Calculated properties

Compound	Functional	E − E<sub>initial</sub> [eV]
Si: the Si(001) surface with 1 B, 2 Cl and 2 H added, structure 90ea03	r²SCAN	0.02